{"formula": "Ga2RbCsH8", "sg": "R-3m", "xc": "DFT (r2SCAN)", "distance between the nearest gallium and hydrogen atoms [angstrom]": 1.58, "distance between the nearest rubidium and hydrogen atoms [angstrom]": 3.17, "distance between the nearest cesium and hydrogen atoms [angstrom]": 3.19}
{"formula": "C14 Cr2Ti", "sg": "P63/mmc", "xc": "DFT (r2SCAN)", "ε1 at 633 nm": -0.08, "imaginary part of the relative permittivity at 633 nm": 34}
{"formula": "C10H10O2S2", "sg": "P21", "xc": "r²SCAN+rVV10", "electron effective mass for density of states calculations [m_e]": 6.7, "CB effective density of states at 300 K [per cm³]": 4.3e+20, "E_CB2 − E_CB1 [eV]": 0.01, "mh [m_e]": 3.3, "density of states effective mass of holes [m_e]": 4.2, "valence-band effective DOS at 300 K [per cm³]": 2.2e+20}
{"formula": "Sn2AuBa", "sg": "Cmcm", "xc": "DFT (r2SCAN)", "volume-normalized absorption cross section of a small nanosphere in water (400–700 nm) [μm²/μm³]": 17, "volume-normalized absorption cross section of a small nanosphere in water (700–1350 nm) [μm²/μm³]": 7.6}
{"formula": "junction between AlP0.8125Sb0.1875 and Al0.875Ga0.125As, coherently strained to (001)-oriented GaAs", "xc": "HSE06 with spin–orbit coupling", "band offset VBM(AlP0.8125Sb0.1875) − VBM(Al0.875Ga0.125As) [eV]": 0.047, "computed band gap of AlP0.8125Sb0.1875 [eV]": 1.522, "computed band gap of Al0.875Ga0.125As [eV]": 1.965}
{"formula": "amorphous TiO2-SiO2-GeO2-La2O3 (15.5 mol% SiO2, 9.3 mol% GeO2 and 3.1 mol% La2O3, balance TiO2)", "xc": "r²SCAN+rVV10", "remark": "a learned potential made the glass", "specific mass [g/cm3]": 3.83}
{"formula": "AlNi2Cu5", "sg": "C2/m", "case": "at 20 GPa", "xc": "DFT (PBEsol)", "cell volume per atom [Å³/atom]": 10.3}
{"formula": "monoclinic HfO2", "case": "O–W complex (O_i–W_Hf)", "xc": "PBE0", "remark": "W_Hf–O_i(-2) is lower with its parts further apart", "binding energy Eb (positive if bound) for (W_Hf–O_i)²⁻ formed from W_Hf⁰ + O_i²⁻ [eV]": -0.22}
{"formula": "Cu5AuSnGe", "sg": "Pmm2", "xc": "DFT (r2SCAN)", "formation energy [eV atom⁻¹]": 0.03}
{"formula": "Pr4K5Si4O16F", "sg": "I-4", "xc": "DFT (r2SCAN)", "Fröhlich coupling constant α for electrons": 3.20, "electron polaron binding energy [meV]": 182, "average energy of the polar longitudinal-optic modes [meV]": 54}
{"formula": "BiSr4Te2Br", "sg": "I4/mmm", "xc": "r²SCAN with spin–orbit coupling", "SOC-induced valence-band spin splitting [meV]": 0.00, "k-linear spin-splitting coefficient of the valence band [eV Å]": 0.00, "spin splitting of the conduction band [meV]": 0.00, "conduction-band spin-splitting constant α [eV Å]": 0.00}
{"formula": "MgIn2S4", "sg": "Fd-3m", "xc": "Boltzmann equation in r²SCAN+rVV10", "ratio of coherence conductivity κc to total lattice thermal conductivity κL at 300 K (BTE with the r2SCAN functional) [%]": 5.92, "lattice thermal conductivity anisotropy ratio κ_max/κ_min at 300 K (BTE, r2SCAN)": 1.00, "lattice contribution to the thermal conductivity along the least conducting axis at 300 K, calculated by solving the BTE with the r²SCAN functional [W/m-K]": 7.03, "average phonon linewidth-to-frequency ratio at 300 K from the Boltzmann transport equation with r2SCAN [%]": 1.99, "mean κ_lat at T = 300 K obtained by solving the phonon Boltzmann equation with r2SCAN force constants [W/m-K]": 7.03}
{"formula": "(0 1 0)-oriented TaTiO4 surface", "sg": "Cmm2", "xc": "DFT (r2SCAN)", "surface formation energy [J/m2]": 0.62}
{"formula": "Sr4RhTi3O12", "sg": "C2/m", "xc": "hybrid DFT (HSE06)", "largest sphere-integrated Rh moment magnitude [μB]": 0.55}
{"formula": "Rh6Ni8Ta", "sg": "P-1", "xc": "DFT (r2SCAN)", "computed band-gap energy [eV]": 0.00}
{"formula": "Nb3TaAs2P2", "sg": "Cm", "case": "biaxially strained by -3.6% in the (001) plane, cell otherwise fixed", "xc": "DFT (r2SCAN)", "lowest optical phonon frequency at Γ (imaginary shown as negative) [1/cm]": 145.1}